DFT results

LiV3O8 (P21/m, No. 11) | HSEsol | highest zone-centre mode frequency (LO/TO splitting included) 1124 1/cm